DFT results

| formula | symmetry | theory | remark | result |
|---|---|---|---|---|
| PbBF4I | #216 | LAK | - | conventional cell volume (Z = 4) 487.4 Å³ |
| CuAu-I ordered InGaAs2 | - | PBEsol | - | conventional cell volume 101.4 Å³; number of atoms in the cell 4 |
| Sn2Pt2S7Te | #8 | MACE-MPA-0+D3(BJ) (machine-learned potential) | - | conventional cell volume (24 atoms) 532.7 Å³ |
| TiIn2Sn | #10 | r2SCAN | - | conventional cell volume (32 atoms) 720.3 Å³ |
| CaAg2SiSeS3 | #1 | HSE06 | - | conventional cell volume 182.4 Å³; number of atoms in the cell 8; volume per atom 22.80 Å³ |
| CuScOS | #160 | PBEsol | - | conventional cell volume (hexagonal axes) 172.7 Å³; number of formula units Z 3 |
| CeGa | #63 | SevenNet-l3i5 (machine-learned potential) | doubtful: it relaxed to a cell whose proportions differ from the given one's by over 8% | conventional cell volume 201.5 Å³; number of formula units Z 4 |
| SrRh2As2 | #14 | PET-OMAD-S (machine-learned potential) | - | conventional cell volume (20 atoms) 388.5 Å³ |